{"formula": "Y2AuAg", "sg": "Amm2, orthorhombic", "xc": "HSEsol", "remark": "without LO-TO splitting", "highest zone-center phonon frequency [cm⁻¹]": 161}
{"formula": "ordered Cd0.8Hg0.2Se", "sg": "R3m, rhombohedral", "case": "at 8 GPa", "xc": "DFT-PBEsol", "remark": "without LO-TO splitting", "highest zone-center phonon frequency [cm⁻¹]": 227}
{"formula": "MgPd2Ag", "sg": "Fm-3m, cubic", "xc": "optB88-vdW", "remark": "without LO-TO splitting", "highest zone-center phonon frequency [cm⁻¹]": 246}
{"formula": "C8H8K2O8Zn", "sg": "C2/c", "xc": "r2SCAN+rVV10", "remark": "without LO-TO splitting", "highest zone-center phonon frequency [cm⁻¹]": 3089}
{"formula": "ordered Mg0.25Cd0.75Se", "sg": "P-43m, cubic", "xc": "r2SCAN+rVV10", "remark": "without LO-TO splitting", "highest zone-center phonon frequency [cm⁻¹]": 282}
{"formula": "corderoite (Hg3S2Cl2)", "xc": "DFT-PBEsol", "remark": "without LO-TO splitting", "highest zone-center phonon frequency [cm⁻¹]": 313}
{"formula": "BaTmFe4O7", "sg": "P21, monoclinic", "xc": "r2SCAN+U", "remark": "without LO-TO splitting", "highest zone-center phonon frequency [cm⁻¹]": 643}
{"formula": "ordered AlP0.25As0.5Sb0.25", "sg": "Pmm2, orthorhombic", "xc": "DFT (r2SCAN)", "remark": "without LO-TO splitting", "highest zone-center phonon frequency [cm⁻¹]": 419}